Computed values

Formula; Space group; Functional; Result
Mg2O9P2V; I4cm, tetragonal; PBE+U; "unit-cell volume 747.0 Å³; number of atoms in the cell 56"
BMgPd2Rh; P4/mmm, tetragonal; DFT (r2SCAN); "unit-cell volume 69.90 Å³; number of atoms in the cell 5"
ordered Mg2.5Zn0.5Ga0.5Al1.5O6; Cm, monoclinic; MACE-MPA-0 (machine-learned potential); "unit-cell volume 485.9 Å³; number of atoms in the cell 44; volume per atom 11.04 Å³"
CsInSn2Te6; P1, triclinic; r²SCAN+rVV10; unit-cell volume (Z = 2) 786.6 Å³
BCRb; P63/mmc, hexagonal; DFT (r2SCAN); unit-cell volume (Z = 2) 77.28 Å³
Tb3Fe5O12; Ia-3d; DFT (LDA); unit-cell volume (160 atoms) 1776 Å³
half-Heusler lithium magnesium nitride; -; DFT (LDA); "unit-cell volume (Z = 4) 118.5 Å³; volume per atom 9.878 Å³"
GaMg2Ru; P63/mmc, hexagonal; vdW-DF2; "unit-cell volume 150.2 Å³; number of formula units Z 2"
Th3Tl5; Cmcm, orthorhombic; DFT (PBEsol); "unit-cell volume 880.2 Å³; number of formula units Z 4"
I4Na3Tl; Pm-3m, cubic; r²SCAN+rVV10; unit-cell volume (8 atoms) 287.9 Å³
GeNdTi; P4/nmm, tetragonal; DFT (PBE); "unit-cell volume 136.0 Å³; number of atoms in the cell 6"
ordered Ta0.5Nb0.5C; P-6m2, hexagonal; DFT (PBE); "unit-cell volume (8 atoms) 91.79 Å³; volume per atom 11.47 Å³"
B2 AuZn; -; MACE-MPA-0 (machine-learned potential); unit-cell volume (2 atoms) 32.31 Å³
cesium lead chloride; Pnma, orthorhombic; r²SCAN+rVV10; "unit-cell volume 649.8 Å³; number of atoms in the cell 20"
C2SiTi; P3m1, trigonal; DFT (PBEsol); unit-cell volume (Z = 2) 92.59 Å³
ScAl3N4; P-43m; r²SCAN+SOC; "unit-cell volume 91.06 Å³; number of formula units Z 1; volume per atom 11.38 Å³"